## Nb2Au3 in I4/mmm
r2SCAN results
energy above hull (E_hull): 35 meV atom⁻¹
cohesive energy of the solid: 4.77 eV per atom
DOS at E_F: 0.66 per eV per atom
band value of the electronic specific heat coefficient: 7.80 mJ/(mol K²)
mass per unit volume: 14.78 g cm⁻³
E_form (SOC): -0.173 eV per atom

## antifluorite diiridium phosphide (Ir2P)
r2SCAN results
energy above hull (E_hull): 0.0 meV atom⁻¹
cohesive energy of the solid: 6.35 eV per atom
DOS at E_F: 0.25 per eV per atom
band value of the electronic specific heat coefficient: 1.80 mJ/(mol K²)
mass per unit volume: 16.16 g cm⁻³
E_form (SOC): -0.437 eV per atom
experiment: density = 16.163 g/cm³ (x-ray)

## CaLa6Sc in P4/mmm
r2SCAN results
energy above hull (E_hull): 35 meV atom⁻¹
cohesive energy of the solid: 3.68 eV per atom
DOS at E_F: 0.81 per eV per atom
band value of the electronic specific heat coefficient: 15.36 mJ/(mol K²)
mass per unit volume: 5.09 g cm⁻³

## Au5Cu2In in I4/mmm
r2SCAN results
energy above hull (E_hull): 49 meV atom⁻¹
cohesive energy of the solid: 3.47 eV per atom
DOS at E_F: 0.28 per eV per atom
band value of the electronic specific heat coefficient: 5.28 mJ/(mol K²)
mass per unit volume: 15.37 g cm⁻³
E_form (SOC): -0.062 eV per atom

## Bi3O6Sc in R-3
r2SCAN results
lattice vibrational entropy at 50 K: 37 J/(mol K)
lattice vibrational entropy at 100 K: 95 J/(mol K)
lattice vibrational entropy at 200 K: 198 J/(mol K)
lattice vibrational entropy at 298 K: 277 J/(mol K)
lattice vibrational entropy at 600 K: 436 J/(mol K)
lattice vibrational entropy at 1000 K: 560 J/(mol K)

## Ba2HfS6V in Fm-3m
r2SCAN results
energy above hull (E_hull): 99 meV atom⁻¹
cohesive energy of the solid: 5.09 eV per atom
DOS at E_F: 0.62 per eV per atom
band value of the electronic specific heat coefficient: 14.5 mJ/(mol K²)
mass per unit volume: 5.02 g cm⁻³
E_form (SOC): -1.809 eV per atom

## B4Hf2Mn5 in Fmmm
r2SCAN results
energy above hull (E_hull): 227 meV atom⁻¹
cohesive energy of the solid: 5.23 eV per atom
DOS at E_F: 0.46 per eV per atom
band value of the electronic specific heat coefficient: 11.8 mJ/(mol K²)
mass per unit volume: 9.04 g cm⁻³
E_form (SOC): -0.357 eV per atom

## AuBaGe2Sn in I4mm
r2SCAN results
energy above hull (E_hull): 37 meV atom⁻¹
cohesive energy of the solid: 3.78 eV per atom
DOS at E_F: 0.24 per eV per atom
band value of the electronic specific heat coefficient: 2.85 mJ/(mol K²)
mass per unit volume: 8.01 g cm⁻³
E_form (SOC): -0.501 eV per atom